Computed values

r2SCAN+rVV10 predicts that CsGe2NiTe6 in P312, no. 149 has a weighted surface energy of the Wulff shape of 0.25 J/m2, a percentage of total facet area from the dominant form in the equilibrium morphology of 39 %, a flatness of the equilibrium crystal habit of 1.25, a degree of elongation of the equilibrium particle shape of 1, a sphericity of the equilibrium crystal shape of 0.92 and a 5 nm particle formation energy of -0.170 eV/atom.
HSE06 predicts that AgBr8NpTl2 in P2/m, no. 10 has a calculated electronic band gap of 0.00 eV.
r2SCAN+U predicts that the Mn3O7Zn(10-14) surface in R-3, no. 148 (terminated by a half layer of O over O, a half layer of Zn, Mn, a half layer of O and Mn) has a surface energy per unit area of 0.97 J/m2.
HSE06 predicts that a neutral missing H atom (V_H) in H2KO2P in C2/c, no. 15 (24-atom cell) has an average outward displacement of the defect's nearest neighbors of -0.018 Å and a largest atomic shift in the host crystal of 0.058 Å.
r2SCAN with HSE06 band edges predicts that As on S's site in Co3InSnS2 in R-3m (in the growth that favours it most) has a midgap formation energy of 0.53 eV.
r²SCAN predicts that Ti2CrRu in P4/mmm has a magnetic moment per atom of 0.40 μB per atom.
SevenNet-0 (machine-learned potential) predicts that F6GaY in Fm-3m, no. 225 has a lowest Γ-point phonon frequency excluding acoustic modes (imaginary reported as negative) of -31.14 1/cm.
r2SCAN with HSE06 band edges gives an Y substitutional on Ba (Y_Ba) in barium tungsten oxide in P21/c, no. 14 (site 4e at 0.5 0.56 0.85) (remark: further charges may be stable) an E_ZPL (hole capture, initial charge 0) of 4.07 eV, an E_rel (h⁺ capture at q = 0) of 1.05 eV, an average phonon energy ⟨ħω⟩ for hole trapping at a defect of charge 0 of 76 meV, a HR factor S, lower limit (h⁺ capture, charge state 0) of 13.8, a classical NMP hole-capture barrier (initial charge state 0) of 2.16 eV and a vertical emission energy for radiative hole capture by the 0 state of 3.02 eV.
r²SCAN gives GeSiON2 in P21 an elastic constant C46 of 33.8 GPa.
r²SCAN gives the C3In2N6(11-20) surface in R-3c, no. 167 (terminated by CN4 over 2 C) a surface energy per unit area of 0.60 J/m2.
PBEsol predicts that RaSr2Se3 in P-3m1 (remark: doubtful: it relaxed to a cell whose proportions differ from the given one's by over 8%) has a V/N of 32.5 Å³ per atom.
r²SCAN predicts that C6H10NO5P in P-1, no. 2 has a r²SCAN bandgap excluding SOC of 3.80 eV.